r2SCAN gives HfVGe (I4/mmm) a volume of the unit cell of 199.4 Å³ and a number of formula units Z of 4. r2SCAN gives ScSi3N5 (P21/m) a cell volume of 422.6 Å³ and a number of formula units Z of 4. r2SCAN gives TaMo7 (C2/m) a conventional cell volume (16 atoms) of 255.2 Å³. HSE06 predicts that Y2CoIr2Au (C2/m) has a cell volume V of 217.0 Å³ and a number of atoms in the cell of 12. PBE predicts that TbRe2Fe10 (Immm) has a cell volume (26 atoms) of 341.6 Å³. r²SCAN+rVV10 predicts that AgCd2AlTe4 (I-42m) has a cell volume of 517.9 Å³, a number of atoms in the cell of 16 and a volume per atom of 32.37 Å³. B3LYP predicts that Cu8ZrSi3S12 (P1) has a cell volume V (Z = 1) of 467.0 Å³. LDA predicts that In2Al4Sb3As3 (P3m1) has a conventional cell volume of 321.8 Å³ and a number of atoms in the cell of 12. r²SCAN+U predicts that MnNb2O6 (Pbcn) has a unit cell volume of 425.2 Å³ and a number of formula units Z of 4. PBE predicts that Ti3VO8 (Cm) has a unit cell volume (Z = 2) of 278.0 Å³. r²SCAN+rVV10 gives TlTe (R3m) a volume of the unit cell (hexagonal axes) of 445.7 Å³, a number of formula units Z of 6 and a volume per atom of 37.14 Å³. PBEsol predicts that B1 KCl has a unit cell volume of 243.8 Å³ and a number of formula units Z of 4.